Calculated properties

crystal & symmetry & system & theory & remark & result \\
\hline
Lu4Ir7Ge6 & Im-3m & - & r2SCAN meta-GGA & - & superconducting Tc (mu* = 0.10) 0.00 K; superconducting Tc (mu* = 0.16) 0.00 K \\
As2GaIn2P & Pm, #6 & substitutional germanium on the arsenic site (site 4 of 4), 1 in every 8 substituted & DFT-LDA & - & theoretical highest occupied to lowest unoccupied eigenvalue gap 0.000 eV \\
CaO4Sc2 & Cmcm, #63 & vacant calcium site, under the most favorable growth conditions for the defect & r2SCAN with HSE06 band edges & - & ΔHf (EF = E_VBM + Eg/2) 1.43 eV \\
Bi3In4Mg2 & P-1, #2 & - & r2SCAN+rVV10 & metallic, and in good metals electrons carry most of the heat & B/G ratio 3.90; vl 2.62 km/s; shear sound velocity 1.15 km/s; average sound velocity 1.29 km/s; characteristic Debye temperature Θ 127 K; minimum phonon thermal conductivity 0.30 W m⁻¹ K⁻¹ \\
Sr2LaAgTe4 & P2/m & - & r2SCAN with spin–orbit coupling & - & VB spin splitting 0.00 meV; VB spin-splitting coefficient α 0.00 eV Å; conduction band spin-splitting energy 0.00 meV; spin-splitting coefficient αCB 0.00 eV Å \\
Ga4O8Ti & C2/m, #12 & substitutional nickel on the gallium site, 4i Wyckoff site with reduced coordinates (0.24, 0, 0.64) & r2SCAN with HSE06 band edges & further charges may be stable & unpaired electron count at charge +1 0.00; unpaired electron count at charge 0 1; unpaired electron count at charge -1 2 \\
thortveitite (O7Sc2Si2) & - & - & AFQMC on cohesion (with the RPA's size correction) & - & AFQMC cohesive energy 6.82 eV atom⁻¹; relative correlation contribution to the cohesive energy 29 % \\
CaCl8Li2Np & P-1, #2 & - & HSE06 hybrid DFT & - & theoretical electronic band gap 3.51 eV \\
AgAl3Ca3Si2 & P-62m, #189 & - & r2SCAN meta-GGA & - & average imaginary part of the interband relative permittivity (800–2500 nm) 22 \\
CoCu2Pd9 & P4/mmm, #123 & - & r2SCAN with spin–orbit coupling & - & magnetocrystalline anisotropy energy per unit volume 0.38 MJ/m³; magnetic anisotropy energy (MAE) 0.40 meV per magnetic atom; magnetic anisotropy field HK 3.3 T; magnetic hardness parameter 2.39; theoretical maximum energy product 16 kJ/m³; spin magnetization 0.29 T \\
AlAuS2 & Pccm, #49 & - & r2SCAN+D3(BJ) & - & ΔEf -0.85 eV atom⁻¹ \\
amorphous Hf39Al36Ti25 oxide & - & - & r2SCAN+rVV10 & a learned potential made the glass & mean Z*_Al 3.08 e; mean Z*_Hf 5.07 e; mean Z*_O -2.32 e; mean Z*_Ti 4.66 e \\